First-principles data

MgGa5O8 [F-43m]; MS2 (remark: doubtful: it includes the strain energy of another functional's geometry); E_f -1.93 eV/atom
MgSc2Ir [P4/mmm], +0.5% biaxial strain in the (110) plane; LDA (VWN); density of states within about 0.2 eV of the Fermi energy 0.651 states/eV per atom; ⟨vF⟩ 3.770 10⁵ m/s
Y2CuP2O [C2/m]; r2SCAN shifted to the HSE06 gap; calculated offset of the absorption onset above the band gap 0.10 eV; threshold energy for direct absorption of 10 per micrometer 1.75 eV; α_dir(589 nm) 21 per μm; photovoltaic efficiency limit of a 0.5 μm film from direct optical transitions 9.0 %
zincochromite (zinc chromite); DFT-HSE06; high-frequency relative permittivity 4.38; refractive index n 2.09; birefringence Δn 0.000; normal-incidence reflectance below the band gap 0.125; high-frequency polarizability α∞ 9.14 Å³ per formula unit
Ta3NbAs4 [C2]; DFT-PBEsol; transverse sound velocity vt of the polycrystalline aggregate 2.977 km/s; θD from elastic constants 383.0 K
Au3In [I4/mmm]; DFT-r2SCAN; absorptive part of the interband relative permittivity at 3 eV 6.2; absorptive part of the interband relative permittivity at 5 eV 4.5
BaAl2Si3O4N4 [Cmc2_1], hole transport; r2SCAN + spin-orbit coupling; highest power factor normalised by the relaxation time at 300 K 9.9 ×10¹⁰ W/(m K² s); highest power factor normalised by the relaxation time at 600 K 15 ×10¹⁰ W/(m K² s); highest power factor normalised by the relaxation time at 900 K 18 ×10¹⁰ W/(m K² s)
La4FeGa [P-1]; DFT-r2SCAN; atomic volume 29.6 A^3/atom
WIr2Co [Cmcm]; DFT-r2SCAN; density of states within about 0.2 eV of the Fermi energy 0.823 states/eV per atom
Ba3SrIrO6 [R-3c], (10-11) surface, ending in O over BaSr, from the bulk band edges; DFT-r2SCAN; E_vac − E_VBM 1.96 eV
Sr3Ag2Sc2O5S2 [I4/mmm], conduction electrons; HSE06 + spin-orbit coupling; Seebeck coefficient at 600 K and a carrier concentration of 1e+18 cm⁻³ -501 μV K⁻¹; Seebeck coefficient at 600 K and a carrier concentration of 1e+19 cm⁻³ -306 μV K⁻¹; Seebeck coefficient at 600 K and a carrier concentration of 1e+20 cm⁻³ -129 μV K⁻¹
SrMgSb2 [P4/nmm]; r2SCAN+rVV10; volume-normalised absorption cross-section of a small spherical particle in water over 400–700 nm 8.8 μm²/μm³; volume-normalised absorption cross-section of a small spherical particle in water over 700–1350 nm 15 μm²/μm³